formula & space group & case & method & remark & result \\
\hline
Dy2Rh3Si & R-3m, no. 166 & - & r²SCAN & - & G-modulus 60 GPa; elastic modulus (E) 160 GPa \\
amorphous nickel-molybdenum-boron (56 at.% Ni, 21 at.% Mo and 23 at.% B) & - & - & r²SCAN & a learned potential made the glass & density ρ 8.74 g/cm3 \\
La2Mg3Pd2Al & Cm, no. 8 & - & r²SCAN & - & electronic density of states at the Fermi level N(EF) 0.47 per eV per atom \\
Li4UO5 & I4/m, no. 87 & - & r²SCAN shifted to the HSE06 gap with spin–orbit coupling & - & no(589 nm) 2.02; index of refraction for c-polarized light (589 nm) 1.93 \\
In6TeO12 & R-3, no. 148 & nitrogen incorporated on the oxygen sublattice (NO), 18f lattice site located at 0.03, 0.18, 0.88 & r²SCAN with HSE06 band edges & - & (+1/0) donor level above the valence band 1.24 eV; donor ionization energy (+1/0) 1.63 eV; acceptor ionization energy (0/-1) 2.08 eV; (0/-1) acceptor level below the conduction band 0.79 eV \\
Sr3SeO6 & R-3, no. 148 & - & r²SCAN & - & Pugh ratio (K/G) 3.25; speed of longitudinal sound waves 5.57 km/s; transverse sound velocity 2.60 km/s; mean sound velocity vm 2.93 km/s; ΘD 363 K; minimum phonon thermal conductivity 1.0 W/(m·K) \\
Ti5Si3C & P63/mcm, no. 193 & - & r²SCAN & - & bulk modulus B0 161 GPa \\
Mg3V4(PO4)6 & P-1, no. 2 & - & r²SCAN+U & - & minimum P–O interatomic distance 1.49 Å; minimum V–O interatomic distance 1.90 Å; minimum Mg–O interatomic distance 1.99 Å \\